DFT-r2SCAN gives monoclinic BaCoN3 (C2/m) a mean on-site force constant Φii of Ba of 80 N/m, a mean on-site force constant Φii of Co of 415 N/m and a mean on-site force constant Φii of N of 456 N/m.
DFT-r2SCAN gives rhombohedral O2RbSm (R-3m) a mean on-site force constant Φii of Rb of 48 N/m, a mean on-site force constant Φii of Sm of 211 N/m and a mean on-site force constant Φii of O of 114 N/m.
DFT-r2SCAN predicts that SrCuSi4O10 (P4/ncc) has a mean on-site force constant Φii of Sr of 110 N/m, a mean on-site force constant Φii of Cu of 250 N/m, a mean on-site force constant Φii of Si of 769 N/m and a mean on-site force constant Φii of O of 366 N/m.
DFT-r2SCAN predicts that monoclinic Al7BN8 (Cm) has a mean on-site force constant Φii of Al of 371 N/m, a mean on-site force constant Φii of B of 239 N/m and a mean on-site force constant Φii of N of 358 N/m.
DFT-r2SCAN gives orthorhombic BiCu3S4 (Pmn2_1) a mean on-site force constant Φii of Bi of 121 N/m, a mean on-site force constant Φii of Cu of 83 N/m and a mean on-site force constant Φii of S of 114 N/m.
DFT-r2SCAN gives HfZrO4 (I41md) a mean on-site force constant Φii of Hf of 333 N/m, a mean on-site force constant Φii of Zr of 327 N/m and a mean on-site force constant Φii of O of 224 N/m.
r2SCAN+rVV10 predicts that orthorhombic C5H4CuN3O (Pnma) has a mean on-site force constant Φii of Cu of 108 N/m, a mean on-site force constant Φii of C of 837 N/m, a mean on-site force constant Φii of O of 464 N/m, a mean on-site force constant Φii of N of 590 N/m and a mean on-site force constant Φii of H of 232 N/m.
r2SCAN+rVV10 gives CuAl2Cl8 (P21/c) a mean on-site force constant Φii of Cu of 117 N/m, a mean on-site force constant Φii of Al of 262 N/m and a mean on-site force constant Φii of Cl of 102 N/m.
DFT-r2SCAN predicts that Li3AlSiO5 (Pna21) has a mean on-site force constant Φii of Li of 77 N/m, a mean on-site force constant Φii of Al of 465 N/m, a mean on-site force constant Φii of Si of 750 N/m and a mean on-site force constant Φii of O of 303 N/m.
DFT-r2SCAN predicts that Sr3Co(CN)3 (P63/m) has a mean on-site force constant Φii of Sr of 91 N/m, a mean on-site force constant Φii of Co of 457 N/m, a mean on-site force constant Φii of C of 558 N/m and a mean on-site force constant Φii of N of 422 N/m.
r2SCAN+rVV10 predicts that orthorhombic ClCs3O (Pnma) has a mean on-site force constant Φii of Cs of 37 N/m, a mean on-site force constant Φii of O of 44 N/m and a mean on-site force constant Φii of Cl of 25 N/m.
DFT-r2SCAN gives MgHgO2 (C2/c) a mean on-site force constant Φii of Mg of 136 N/m, a mean on-site force constant Φii of Hg of 262 N/m and a mean on-site force constant Φii of O of 183 N/m.
DFT-r2SCAN gives orthorhombic BaCINO (Pnma) a mean on-site force constant Φii of Ba of 69 N/m, a mean on-site force constant Φii of C of 970 N/m, a mean on-site force constant Φii of O of 447 N/m, a mean on-site force constant Φii of N of 570 N/m and a mean on-site force constant Φii of I of 35 N/m.
DFT-r2SCAN predicts that CsAlF4·2H2O (C2/c) has a mean on-site force constant Φii of Cs of 38 N/m, a mean on-site force constant Φii of Al of 381 N/m, a mean on-site force constant Φii of O of 582 N/m, a mean on-site force constant Φii of H of 244 N/m and a mean on-site force constant Φii of F of 124 N/m.
DFT-r2SCAN predicts that tetragonal O6Rh2U (P4_2/mnm) has a mean on-site force constant Φii of Rh of 454 N/m, a mean on-site force constant Φii of U of 530 N/m and a mean on-site force constant Φii of O of 220 N/m.
r2SCAN+U gives Cr2TiO5 (Cmcm) a mean on-site force constant Φii of Cr of 367 N/m, a mean on-site force constant Φii of Ti of 358 N/m and a mean on-site force constant Φii of O of 240 N/m.